| crystal | space group | case | theory | result |
|---|---|---|---|---|
| TiVO4 | Pmn21 | absolute temperature 600 K | r²SCAN+U | κL,a 6.7 W/(m·K); phonon thermal conductivity along b 7.0 W/(m·K); κ_lat (c axis) 3.8 W/(m·K) |
| BaGaSnH | P3m1 | absolute temperature 600 K | r²SCAN | κ_lat (c axis) 2.4 W/(m·K) |
| Al4Sb3As | P-43m | absolute temperature 300 K | r²SCAN+rVV10 | lattice contribution to the thermal conductivity 44 W/(m·K); lattice thermal conductivity without isotope scattering 45 W/(m·K); lattice thermal conductivity of a polycrystal with 100 nm grains 13 W/(m·K); lattice thermal diffusivity (D_lat) 32 mm²/s; volumetric heat capacity at constant volume 1.36 MJ/(m³ K); heat-capacity-weighted anharmonic linewidth-to-frequency ratio in percent 0.27 |
| Ba2ZnSbN | P21/m | absolute temperature 600 K | r²SCAN+rVV10 | lattice contribution to the thermal conductivity 1.1 W/(m·K); lattice thermal conductivity without isotope scattering 1.1 W/(m·K); lattice thermal conductivity of a polycrystal with 100 nm grains 0.93 W/(m·K); lattice thermal diffusivity (D_lat) 0.78 mm²/s; volumetric heat capacity at constant volume 1.44 MJ/(m³ K); heat-capacity-weighted anharmonic linewidth-to-frequency ratio in percent 5.9 |